First-principles data

| Formula | Space group | Method | Remark | Result |
|---|---|---|---|---|
| ordered Sn0.5Ge0.5O | Cmc21 | rev-vdW-DF2 | - | volume of the unit cell (16 atoms) 263.9 Å³ |
| Sr12Ni2Sn5 | P-6 | DFT (r2SCAN) | - | volume of the unit cell 679.2 Å³; number of atoms in the cell 19 |
| AuGaTe2 | I-42d | hybrid DFT (HSE06) | - | volume of the unit cell (16 atoms) 479.1 Å³ |
| B2 RuAl | - | DFT-PBE | - | volume of the unit cell (2 atoms) 27.24 Å³ |
| Cu2C | Pnnm | PET-MAD-S 1.6 (machine-learned potential) | doubtful: it relaxed to a cell whose proportions differ from the given one's by over 8% | volume of the unit cell (6 atoms) 64.22 Å³ |
| PbSn2Te3 | Immm | DFT-PBEsol | - | volume of the unit cell 382.8 Å³; number of formula units Z 2 |
| ZnGeN2 | R3m | PBE+D3(BJ) | - | volume of the unit cell (hexagonal axes) 140.5 Å³; number of atoms in the cell 12 |
| In4Ga2P3As3 | Cm | DFT (LDA) | - | volume of the unit cell (Z = 2) 582.3 Å³ |
| MnNi3 | Pmmn | SevenNet-0 (machine-learned potential) | - | volume of the unit cell (Z = 2) 89.52 Å³; volume per atom 11.19 Å³ |
| RbKZnGe | Amm2 | r²SCAN0 | - | volume of the unit cell (16 atoms) 526.8 Å³; volume per atom 32.92 Å³ |
| Hf8C5 | R-3m | DFT (r2SCAN) | - | volume of the unit cell (hexagonal axes, Z = 3) 594.4 Å³; volume per atom 15.24 Å³ |
| RuRh2Co2 | I4/mmm | DFT-PBEsol | - | volume of the unit cell 123.3 Å³; number of formula units Z 2 |
| CaYLi2In2 | P-3m1 | HSE12s | - | volume of the unit cell (6 atoms) 154.1 Å³ |
| Zr3C2 | P63/mmc | MACE-MPA-0 (machine-learned potential) | - | volume of the unit cell 159.0 Å³; number of formula units Z 2 |
| Nb5C2N3 | R-3m | DFT-PBEsol | - | volume of the unit cell (hexagonal axes) 321.9 Å³; number of atoms in the cell 30; volume per atom 10.73 Å³ |
| Mg2ZnSeS2 | Cmc21 | DFT (r2SCAN) | - | volume of the unit cell 546.0 Å³; number of atoms in the cell 24; volume per atom 22.75 Å³ |
| Ti2WAl5 | Pmm2 | rev-vdW-DF2 | - | volume of the unit cell (Z = 1) 124.7 Å³ |
| MgAl2GeO6 | R-3 | DFT (LDA) | - | volume of the unit cell (hexagonal axes, 30 atoms) 296.6 Å³ |
| CuFe2O2F4 | P42/mnm | r²SCAN+U+rVV10 | - | volume of the unit cell 195.7 Å³; number of atoms in the cell 18; volume per atom 10.87 Å³ |
| defect chalcopyrite CdIn2Te4 | - | DFT-PBEsol | - | volume of the unit cell 482.7 Å³; number of formula units Z 2 |
| FePtO3 | R-3 | CHGNet 0.3.0 (machine-learned potential) | not the ground state | volume of the unit cell (hexagonal axes, Z = 6) 340.3 Å³ |
| Lu3AlN | Pm-3m | DFT-PBEsol | - | volume of the unit cell (Z = 1) 96.26 Å³ |
| Mn2GeAl | P4/mmm | DFT-PBEsol | - | volume of the unit cell (Z = 1) 48.56 Å³; volume per atom 12.14 Å³ |
| BaPdAgGa | R3m | MACE-MPA-0 (machine-learned potential) | - | volume of the unit cell (hexagonal axes) 310.3 Å³; number of atoms in the cell 12 |